Calculations on HfGeTi₂O₈ in Pmm2, orthorhombic with GGA-PBEsol yield a cell volume V (Z = 1) of 136.6 Å³ and a volume per atom of 11.39 Å³.
With GGA-PBE, we obtain for CuAuSn₈ in C222, orthorhombic a cell volume V of 518.8 Å³ and a number of atoms in the cell of 20.
Calculations on AuGaBrI₃ in P1, triclinic with PET-OMat-S+D3(BJ) (machine-learned potential) yield a cell volume V (Z = 1) of 217.2 Å³.
Calculations on elemental ruthenium in Fm3̄m, cubic with GFN1-xTB (tight binding) yield a cell volume V of 56.17 Å³ and a number of atoms in the cell of 4.
Calculations on WC-type vanadium(III) nitride with r2SCAN meta-GGA yield a cell volume V of 16.96 Å³, a number of atoms in the cell of 2 and a volume per atom of 8.480 Å³.
With r2SCAN+D4, we obtain for nevskite (BiSe) in P-3m1 a cell volume V (12 atoms) of 361.8 Å³.
Calculations on Ta₃MoAs₃P in Cm, monoclinic with PET-MAD-S 1.6 (machine-learned potential) yield a cell volume V (Z = 2) of 266.4 Å³.
With PET-OMAD-S (machine-learned potential), we obtain for MoSi2-type FeAl2 in I4/mmm a cell volume V of 74.65 Å³ and a number of formula units Z of 2.
With HSE06 hybrid DFT, we obtain for Li₆O₂Te in P3̄1m, trigonal a cell volume V of 131.8 Å³ and a number of atoms in the cell of 9.
Calculations on GeSi₅ in C222, orthorhombic with r2SCAN meta-GGA yield a cell volume V (Z = 4) of 491.9 Å³ and a volume per atom of 20.50 Å³.
Calculations on Bi4CdS7 in Cm with r2SCAN+rVV10 yield a cell volume V of 599.5 Å³, a number of atoms in the cell of 24 and a volume per atom of 24.98 Å³.
With r2SCAN+rVV10, we obtain for PdICl in Pc, monoclinic a cell volume V (Z = 2) of 161.3 Å³.